TiGe<sub>2</sub> (titanium germanide) [P6<sub>2</sub>22] by DFT-PBEsol -> conventional cell volume (Z = 3) 139.3 Å³, volume per atom 15.47 Å³
Mg-Y-Au compound MgY<sub>2</sub>Au [P4/mmm] by DFT-PBEsol -> unit cell volume 96.37 Å³, number of formula units Z 1
Pb<sub>2</sub>TeS [R-3m] by PET-MAD-S 1.6 (machine-learned potential) -> unit cell volume (hexagonal axes) 369.3 Å³, number of formula units Z 3
NaVSi<sub>2</sub>O<sub>6</sub> [C2/c] by r2SCANh -> cell volume 424.0 Å³, number of atoms in the cell 40